Li₄Tm₃YSe₈ in R3̄m
functional: HSE
remark: 4f levels left out
calculated band gap: 2.4 eV